{"formula": "ZnGa2Sn", "sg": "Cmcm", "xc": "r²SCAN", "reflectance (450 nm) [%]": 88, "reflectance (550 nm) [%]": 86, "reflectance (633 nm) [%]": 85, "reflectance (650 nm) [%]": 85}
{"formula": "MgTi2Ir2", "sg": "P4/mbm", "xc": "r²SCAN", "reflectance (450 nm) [%]": 48, "reflectance (550 nm) [%]": 52, "reflectance (633 nm) [%]": 51, "reflectance (650 nm) [%]": 51}
{"formula": "SrGa4Sn2 intermetallic", "sg": "C2/c", "xc": "r²SCAN", "reflectance (450 nm) [%]": 67, "reflectance (550 nm) [%]": 68, "reflectance (633 nm) [%]": 69, "reflectance (650 nm) [%]": 69}
{"formula": "LaAu2GaAl intermetallic", "sg": "P4/nmm", "xc": "r²SCAN", "reflectance (450 nm) [%]": 49, "reflectance (550 nm) [%]": 53, "reflectance (633 nm) [%]": 52, "reflectance (650 nm) [%]": 52}
{"formula": "trigonal Bi2Ge2Te5", "xc": "r2SCAN+rVV10", "reflectance (450 nm) [%]": 75, "reflectance (550 nm) [%]": 69, "reflectance (633 nm) [%]": 66, "reflectance (650 nm) [%]": 65}
{"formula": "Ti3NbC2P2", "sg": "P3m1", "xc": "r²SCAN", "reflectance (450 nm) [%]": 47, "reflectance (550 nm) [%]": 48, "reflectance (633 nm) [%]": 48, "reflectance (650 nm) [%]": 48}
{"formula": "indium gallium fluoride In2GaF8", "sg": "C2/m", "xc": "r²SCAN", "reflectance (450 nm) [%]": 2, "reflectance (550 nm) [%]": 6, "reflectance (633 nm) [%]": 32, "reflectance (650 nm) [%]": 39}
{"formula": "lanthanum zinc germanide La2Zn5Ge", "sg": "Cmcm", "xc": "r²SCAN", "reflectance (450 nm) [%]": 55, "reflectance (550 nm) [%]": 55, "reflectance (633 nm) [%]": 54, "reflectance (650 nm) [%]": 54}
{"formula": "La3Ni2Ga7", "sg": "R-3m", "xc": "r²SCAN", "reflectance (450 nm) [%]": 56, "reflectance (550 nm) [%]": 60, "reflectance (633 nm) [%]": 59, "reflectance (650 nm) [%]": 59}
{"formula": "La3SiN", "sg": "Pnma", "xc": "r2SCAN+rVV10", "reflectance (450 nm) [%]": 42, "reflectance (550 nm) [%]": 47, "reflectance (633 nm) [%]": 47, "reflectance (650 nm) [%]": 47}
{"formula": "erbium palladium antimonide Er3Pd8Sb4", "sg": "Fm-3m", "xc": "r²SCAN", "reflectance (450 nm) [%]": 40, "reflectance (550 nm) [%]": 40, "reflectance (633 nm) [%]": 43, "reflectance (650 nm) [%]": 43}
{"formula": "Ba3Cu4P4", "sg": "P-3m1", "xc": "r²SCAN", "reflectance (450 nm) [%]": 33, "reflectance (550 nm) [%]": 29, "reflectance (633 nm) [%]": 31, "reflectance (650 nm) [%]": 30}
{"formula": "YZrCu2 intermetallic", "sg": "P4/mmm", "xc": "r²SCAN", "reflectance (450 nm) [%]": 41, "reflectance (550 nm) [%]": 46, "reflectance (633 nm) [%]": 49, "reflectance (650 nm) [%]": 49}
{"formula": "calcium aluminum silicide CaAlSi", "sg": "I41md", "xc": "r²SCAN", "reflectance (450 nm) [%]": 40, "reflectance (550 nm) [%]": 39, "reflectance (633 nm) [%]": 43, "reflectance (650 nm) [%]": 43}
{"formula": "ScMg5Pt6 intermetallic", "sg": "Cmmm", "xc": "r²SCAN", "reflectance (450 nm) [%]": 58, "reflectance (550 nm) [%]": 61, "reflectance (633 nm) [%]": 65, "reflectance (650 nm) [%]": 66}
{"formula": "MgPdAu4 intermetallic", "sg": "C2/m", "xc": "r²SCAN", "reflectance (450 nm) [%]": 50, "reflectance (550 nm) [%]": 56, "reflectance (633 nm) [%]": 64, "reflectance (650 nm) [%]": 65}
{"formula": "chromium manganese iron antimonide CrMnFeSb", "sg": "F-43m", "xc": "r²SCAN", "reflectance (450 nm) [%]": 50, "reflectance (550 nm) [%]": 42, "reflectance (633 nm) [%]": 48, "reflectance (650 nm) [%]": 48}
{"formula": "Ta4CTe5", "sg": "C2/m", "xc": "r²SCAN", "reflectance (450 nm) [%]": 37, "reflectance (550 nm) [%]": 42, "reflectance (633 nm) [%]": 41, "reflectance (650 nm) [%]": 41}
{"formula": "Ba2Ir3PtSn4 intermetallic", "sg": "P-4m2", "xc": "r²SCAN", "reflectance (450 nm) [%]": 43, "reflectance (550 nm) [%]": 54, "reflectance (633 nm) [%]": 55, "reflectance (650 nm) [%]": 55}
{"formula": "lanthanum platinum germanide LaPt5Ge2", "sg": "Immm", "xc": "r²SCAN", "reflectance (450 nm) [%]": 49, "reflectance (550 nm) [%]": 52, "reflectance (633 nm) [%]": 54, "reflectance (650 nm) [%]": 54}
{"formula": "Mg4AuIn intermetallic", "sg": "Pmmm", "xc": "r²SCAN", "reflectance (450 nm) [%]": 73, "reflectance (550 nm) [%]": 67, "reflectance (633 nm) [%]": 62, "reflectance (650 nm) [%]": 62}
{"formula": "manganese nickel indium nitride MnNi2InN", "sg": "P4/mmm", "xc": "r²SCAN", "reflectance (450 nm) [%]": 42, "reflectance (550 nm) [%]": 45, "reflectance (633 nm) [%]": 46, "reflectance (650 nm) [%]": 46}
{"formula": "barium palladium arsenide BaPdAs", "sg": "P-6m2", "xc": "r2SCAN+rVV10", "reflectance (450 nm) [%]": 40, "reflectance (550 nm) [%]": 51, "reflectance (633 nm) [%]": 46, "reflectance (650 nm) [%]": 42}
{"formula": "Mg3Cu2Al7 intermetallic", "sg": "R-3m", "xc": "r²SCAN", "reflectance (450 nm) [%]": 81, "reflectance (550 nm) [%]": 80, "reflectance (633 nm) [%]": 79, "reflectance (650 nm) [%]": 79}